Simulation summary

tetragonal TaW in P4/nmm
functional: PBE
remark: doubtful: it includes the strain energy of another functional's geometry
formation energy: -0.07 eV per atom

monoclinic Sc2AlGaO6 in Cm
functional: PBE
formation energy: -2.89 eV per atom

cubic CaAuP in F-43m
functional: LDA
formation energy: -0.69 eV per atom

cubic Cd4H5F3 in P-43m
functional: PBE
remark: doubtful: it includes the strain energy of another functional's geometry
formation energy: -0.47 eV per atom

monoclinic PtTeCl in P2_1/c
functional: r2SCAN+D4
formation energy: -0.34 eV per atom

monoclinic InAl3O6 in Cm
functional: PBEsol
formation energy: -2.69 eV per atom

monoclinic Zn4SbPI2 in P2_1
functional: r2SCAN+rVV10
formation energy: -0.32 eV per atom

Sr2BN2I in P63/mmc
functional: r2SCAN+rVV10
formation energy: -1.51 eV per atom